When GeSF2 (Pnna) is calculated with r2SCAN+rVV10, the modulus of rigidity (G) is 7.6 GPa, the modulus of elasticity is 18.7 GPa, the Poisson's ratio is 0.23, the calculated density is 3.24 g/cm³, the bulk modulus is 11.3 GPa and the universal anisotropic index is 3.3. When Pt6CuSn (Fm-3m) is calculated with DFT-r2SCAN, the ε1 at 633 nm is -5.6 and the imaginary relative permittivity (2nk) at 633 nm is 33. We ran DFT-r2SCAN on YAg5Zn2 (Immm) and found that its unscreened Drude plasma energy is 5.49 eV, its lowest bare plasma energy over all polarisations is 5.17 eV, its lowest plasmon frequency is 8.93 eV, its plasmonic quality factor −ε1/ε2 at 633 nm is 1.5, its solar-weighted absorptance of an optically thick sample is 26 % and its fraction of daylight transmitted by a 10-nm-thick film is 40 %. We ran DFT-r2SCAN on CaCu2In5 (Immm) and found that its interband contribution to ε2 at 3 eV is 12 and its interband contribution to ε2 at 5 eV is 4.0.